Calculated properties

At the TASK level, O5PV (Pmmn) shows a theoretical TASK band gap indirectness (E_dir − Eg) of 0.00 eV. At the TASK level, CdMg2S4Zn (I-42m) shows a theoretical TASK band gap indirectness (E_dir − Eg) of 0.00 eV.